| compound | symmetry | method | result |
|---|---|---|---|
| Ni2 Sb1 Ti2 | No. 127 | DFT (r2SCAN) | average Bader volume of Ti 10.4 Å³; average Bader volume of Ni 15.5 Å³; average Bader volume of Sb 22.7 Å³ |
| BaAu2Zn9 | I41/amd | DFT (r2SCAN) | average Bader volume of Ba 24.8 Å³; average Bader volume of Au 22.5 Å³; average Bader volume of Zn 15.2 Å³ |
| Co3 Cs2 F12 Sc1 | No. 2 | r²SCAN+U | average Bader volume of Cs 38.7 Å³; average Bader volume of Co 8.4 Å³; average Bader volume of Sc 8.0 Å³; average Bader volume of F 14.9 Å³ |
| Na2TlIrCl8 | P2/m | r²SCAN+rVV10 | average Bader volume of Na 8.9 Å³; average Bader volume of Tl 19.6 Å³; average Bader volume of Ir 14.7 Å³; average Bader volume of Cl 29.6 Å³ |
| In1 Ni2 U2 | No. 127 | DFT (r2SCAN) | average Bader volume of U 21.3 Å³; average Bader volume of Ni 16.5 Å³; average Bader volume of In 22.9 Å³ |
| K1 Mn1 Se3 Zr1 | No. 63 | r²SCAN+rVV10 | average Bader volume of K 20.8 Å³; average Bader volume of Mn 13.4 Å³; average Bader volume of Zr 14.4 Å³; average Bader volume of Se 33.2 Å³ |
| Br3 F2 Pu2 | No. 12 | r²SCAN+U | average Bader volume of Pu 21.9 Å³; average Bader volume of Br 36.9 Å³; average Bader volume of F 13.7 Å³ |
| Al1 In1 Zr1 | No. 141 | DFT (r2SCAN) | average Bader volume of Zr 17.3 Å³; average Bader volume of In 24.3 Å³; average Bader volume of Al 18.2 Å³ |
| As1 Ba8 Pd3 | No. 166 | r²SCAN+rVV10 | average Bader volume of Ba 47.6 Å³; average Bader volume of Pd 44.7 Å³; average Bader volume of As 46.4 Å³ |
| Al1 Ca2 Sc1 Se5 | No. 36 | DFT (r2SCAN) | average Bader volume of Ca 14.5 Å³; average Bader volume of Sc 10.8 Å³; average Bader volume of Al 5.9 Å³; average Bader volume of Se 34.4 Å³ |
| HfZr2Au4Sn4 | I-42m | DFT (r2SCAN) | average Bader volume of Hf 15.4 Å³; average Bader volume of Zr 15.6 Å³; average Bader volume of Au 28.8 Å³; average Bader volume of Sn 26.2 Å³ |
| Ca1 In1 Sn1 | No. 14 | DFT (r2SCAN) | average Bader volume of Ca 16.2 Å³; average Bader volume of In 31.1 Å³; average Bader volume of Sn 40.1 Å³ |
| Ga5 Sc4 Zr1 | No. 123 | DFT (r2SCAN) | average Bader volume of Sc 12.3 Å³; average Bader volume of Zr 16.6 Å³; average Bader volume of Ga 24.0 Å³ |
| As4 Ca1 Cu8 | No. 87 | DFT (r2SCAN) | average Bader volume of Ca 15.1 Å³; average Bader volume of Cu 12.2 Å³; average Bader volume of As 22.4 Å³ |
| Na2 Np1 S4 Tl1 | No. 10 | DFT (r2SCAN) | average Bader volume of Na 9.9 Å³; average Bader volume of Tl 27.0 Å³; average Bader volume of Np 18.9 Å³; average Bader volume of S 32.3 Å³ |
| C28H16Br4N4 | No. 2 | r²SCAN+rVV10 | average Bader volume of C 10.5 Å³; average Bader volume of H 6.6 Å³; average Bader volume of N 15.6 Å³; average Bader volume of Br 33.4 Å³ |
| Ti3SbN | C2/m | DFT (r2SCAN) | average Bader volume of Ti 12.2 Å³; average Bader volume of Sb 27.7 Å³; average Bader volume of N 11.4 Å³ |
| ZnFeGeO4 | P4122 | r²SCAN+U | average Bader volume of Zn 8.7 Å³; average Bader volume of Fe 11.6 Å³; average Bader volume of Ge 6.1 Å³; average Bader volume of O 12.0 Å³ |
| Hg3 La4 Ni2 | No. 10 | DFT (r2SCAN) | average Bader volume of La 23.7 Å³; average Bader volume of Ni 19.0 Å³; average Bader volume of Hg 32.0 Å³ |
| ZnV4S8 | F-43m | DFT (r2SCAN) | average Bader volume of Zn 12.9 Å³; average Bader volume of V 9.1 Å³; average Bader volume of S 22.9 Å³ |
| SrAgAs | P-62m | DFT (r2SCAN) | average Bader volume of Sr 18.8 Å³; average Bader volume of Ag 22.8 Å³; average Bader volume of As 29.9 Å³ |
| I8 In1 K3 Tl4 | No. 166 | r²SCAN+rVV10 | average Bader volume of K 22.6 Å³; average Bader volume of Tl 34.1 Å³; average Bader volume of In 33.0 Å³; average Bader volume of I 55.1 Å³ |
| Al1 Au1 C2 Ta4 | No. 187 | DFT (r2SCAN) | average Bader volume of Ta 13.9 Å³; average Bader volume of Au 21.8 Å³; average Bader volume of Al 17.2 Å³; average Bader volume of C 10.9 Å³ |
| Ca12Ni6In | Im-3 | DFT (r2SCAN) | average Bader volume of Ca 18.3 Å³; average Bader volume of Ni 35.2 Å³; average Bader volume of In 67.5 Å³ |
| Cu2FeTi3S8 | R-3m | DFT (r2SCAN) | average Bader volume of Cu 13.3 Å³; average Bader volume of Fe 10.1 Å³; average Bader volume of Ti 9.0 Å³; average Bader volume of S 23.1 Å³ |
| HfPt3Zn2 | P-3m1 | DFT (r2SCAN) | average Bader volume of Hf 11.8 Å³; average Bader volume of Pt 20.1 Å³; average Bader volume of Zn 10.8 Å³ |
| B6 Ba7 Nb1 O18 | No. 148 | DFT (r2SCAN) | average Bader volume of Ba 24.2 Å³; average Bader volume of Nb 10.8 Å³; average Bader volume of B 1.7 Å³; average Bader volume of O 16.0 Å³ |
| Ag1 In5 Y3 | No. 189 | DFT (r2SCAN) | average Bader volume of Y 18.1 Å³; average Bader volume of Ag 24.1 Å³; average Bader volume of In 28.7 Å³ |
| IrV3O9 | C2/c | r²SCAN+U | average Bader volume of Ir 12.5 Å³; average Bader volume of V 7.9 Å³; average Bader volume of O 16.9 Å³ |
| CaSc2Cu9 | R-3m | DFT (r2SCAN) | average Bader volume of Ca 12.8 Å³; average Bader volume of Sc 11.7 Å³; average Bader volume of Cu 15.5 Å³ |
| Ag2Te | P-3m1 | r²SCAN+rVV10 | average Bader volume of Ag 19.1 Å³; average Bader volume of Te 32.4 Å³ |
| CaPdSn3 | I4mm | DFT (r2SCAN) | average Bader volume of Ca 16.5 Å³; average Bader volume of Pd 25.3 Å³; average Bader volume of Sn 28.6 Å³ |